Calculated properties

At the r2SCAN meta-GGA level, Sc5Co2Pt [I4/mcm] shows a Fermi-level density of states g(E_F) in the presence of SOC of 0.79 per eV per atom and an E_coh (SOC) of 4.80 eV/atom.
According to r2SCAN meta-GGA, Rh2PtAl3 [P4/mmm] has a Fermi-level density of states g(E_F) in the presence of SOC of 0.48 per eV per atom and an E_coh (SOC) of 5.48 eV/atom.